First-principles data

SmCsSiS4 in P212121 was studied in r²SCAN+rVV10 and r²SCAN, where its Fröhlich coupling constant α for electrons equals 4.56, its electron polaron binding energy Ep equals 120 meV and its average LO phonon energy equals 25 meV.
Within r²SCAN, AgNbP2O8 in C2/m is found to have a Fröhlich coupling constant α for electrons of 4.22, an electron polaron binding energy Ep of 301 meV and an average LO phonon energy of 71 meV.
Within r²SCAN+rVV10 and r²SCAN, C14H8Ag2N8 in P-1 is found to have a Fröhlich coupling constant α for electrons of 4.32, an electron polaron binding energy Ep of 82 meV, an e⁻ polaron eff. mass of 3.8 m₀, a hole Fröhlich coupling constant of 5.79 and an average LO phonon energy of 18 meV.
Pd3Rb2Se4 in Fddd was studied in r²SCAN+rVV10 and r²SCAN, where its Fröhlich coupling constant α for electrons equals 1.29, its electron polaron binding energy Ep equals 15 meV, its hole Fröhlich coupling constant equals 1.85 and its stabilisation energy of the hole polaron equals 22 meV.
Within r²SCAN, Ca6PdO8 in Fm-3m is found to have a Fröhlich coupling constant α for electrons of 2.47, an electron polaron binding energy Ep of 160 meV, an e⁻ polaron eff. mass of 1.5 m₀, a hole Fröhlich coupling constant of 4.29 and a stabilisation energy of the hole polaron of 286 meV.
orthorhombic Mo3Sc2O12 was studied in r²SCAN, where its Fröhlich coupling constant α for electrons equals 3.80, its electron polaron binding energy Ep equals 287 meV, its hole Fröhlich coupling constant equals 7.13 and its average LO phonon energy equals 72 meV.